First-principles data

compound & space group & theory & result \\
\hline
Al4 Ni1 Rh1 Ru2 & P4mm & LDA & volume of the conventional unit cell (8 atoms) 100.7 Å³; volume per atom 12.59 Å³ \\
fcc Ir & Fm-3m & SevenNet-0 (machine-learned potential) & conventional cell volume (4 atoms) 58.32 Å³ \\
L12 PtAu3 & Pm-3m & PBEsol & unit-cell volume 65.87 Å³; number of formula units Z 1 \\
Ta5Nb5W2 & C2/m & r2SCAN & conventional cell volume 422.4 Å³; number of atoms in the cell 24; volume per atom 17.60 Å³ \\
Co3In2Sn & P6/mmm & r2SCAN & unit cell volume 105.7 Å³; number of formula units Z 1 \\
rock salt SrS & - & r2SCAN & unit cell volume 221.2 Å³; number of formula units Z 4 \\
Al3 Pd2 Sm1 & P6/mmm & PBE+D3 & cell volume V 104.8 Å³; number of formula units Z 1 \\
Hf2 Mo1 N4 Nb1 & I$\bar{4}$m2 & SevenNet-l3i5 (machine-learned potential) & conventional cell volume (16 atoms) 181.4 Å³ \\
Al1 Rh1 W2 & I4/mmm & HSE06 & volume of the conventional unit cell 118.0 Å³; number of atoms in the cell 8 \\
In2 Rh1 & Fm$\bar{3}$m & PET-OMAD-S (machine-learned potential) & volume of the unit cell 249.3 Å³; number of formula units Z 4 \\
Ir8 Pb1 W1 & I4/mmm & r2SCAN & cell volume V (40 atoms) 664.4 Å³ \\
Mo1 Ti1 & Pm$\bar{3}$m & PET-OMAD-S (machine-learned potential) & volume of the conventional unit cell (2 atoms) 30.55 Å³; volume per atom 15.28 Å³ \\
T2-MgAl2C2 & P-3m1 & PBE & volume of the conventional unit cell (Z = 1) 58.14 Å³ \\
yuanjiangite (AuSn) & - & PBE & unit cell volume 95.56 Å³; number of formula units Z 2 \\
CuCd2GaTe4 & I-42m & HSE06 & conventional cell volume (16 atoms) 502.1 Å³ \\
C1 Fe1 P1 Ru1 Sc1 & Cmc2$_1$ & PBEsol & conventional cell volume (20 atoms) 249.6 Å³ \\
In1 S2 Tl1 & R$\bar{3}$m & HSE06 & unit cell volume (hexagonal axes, Z = 3) 291.0 Å³ \\
MgZnO2 & Cm & PBEsol & unit cell volume 189.6 Å³; number of atoms in the cell 16 \\
O1 Sn1 & P31c & r2SCAN+rVV10 & unit cell volume 282.2 Å³; number of atoms in the cell 16; volume per atom 17.64 Å³ \\
Al1 Hf2 Rb1 S6 & P4/mmm & SevenNet-l3i5+D3(BJ) (machine-learned potential) & volume of the conventional unit cell 248.8 Å³; number of atoms in the cell 10; volume per atom 24.88 Å³ \\
Pt2Cu2AsPS4 & Cm & HISS & unit cell volume 336.5 Å³; number of formula units Z 2 \\
Ag1 K1 Na2 O6 Ti2 & C2 & SevenNet-0 (machine-learned potential) & cell volume (24 atoms) 345.2 Å³ \\
Cr1 Ge1 Li1 O4 & Imma & r2SCAN+U & volume of the unit cell (28 atoms) 277.5 Å³; volume per atom 9.910 Å³ \\
YIn5O2 & P-3m1 & r2SCAN & cell volume V 180.7 Å³; number of formula units Z 1; volume per atom 22.59 Å³ \\